Computed values

| formula | symmetry | case | theory | remark | result |
|---|---|---|---|---|---|
| monoclinic MgY4Se7 | #8 | +3% uniaxial strain along [010] | DFT (LDA) | - | calculated band gap 0.6 eV |
| BaAgB3S6 | Cc | - | DFT-r2SCAN | without LO-TO splitting | highest zone-center phonon 940 cm⁻¹ |
| monoclinic Y4Pd2Ga5 | #10 | - | DFT-r2SCAN | - | plasma frequency 3.97 eV; rms Fermi velocity 4.98 ×10⁵ m/s; resistivity times mean free path 16.7 ×10⁻¹⁶ Ω m²; lowest plasma frequency 2.99 eV; highest plasma frequency 5.09 eV; resistivity times mean free path along best axis 10.8 ×10⁻¹⁶ Ω m² |
| trigonal BiTiTeO6 | #163 | - | DFT-r2SCAN | - | quadrupole coupling size (O) 5.27 MHz; highest NQR line (O) 1.48 MHz |
| rhombohedral La2TeI2 | #166 | - | r2SCAN+rVV10, harmonic | - | lowest phonon among the waves that double the cell (negative if imaginary) by r2SCAN 14 cm⁻¹; highest phonon at Γ without the LO shift by r2SCAN 165 cm⁻¹; lowest optical phonon at Γ (negative if imaginary) by r2SCAN 55 cm⁻¹; mean phonon frequency by r2SCAN 93 cm⁻¹; zero-point energy by r2SCAN 17.3 meV per atom; ratio of the lowest phonon gap's upper edge to its lower (1 if there is no gap) by r2SCAN 1.16 |
| n = 2 Ruddlesden–Popper Sr3Ti2O7 | - | V_Ti | r2SCAN with HSE06 band edges | - | unpaired electrons (charge +2) 0.00; unpaired electrons (charge +1) 1; unpaired electrons (charge 0) 0.00; unpaired electrons (charge -4) 0.00 |
| orthorhombic Ru2Ag3As5 | #36 | - | r2SCAN+rVV10 | - | density 8.50 g/cm³; energy above competing phases 129 meV/atom; cohesive energy 3.97 eV/atom; states at Fermi level 0.31 per eV per atom |
| hexagonal YAgIn | #194 | - | DFT-r2SCAN | - | interband ε2 (3 eV) 9.1; interband ε2 (5 eV) 9.5 |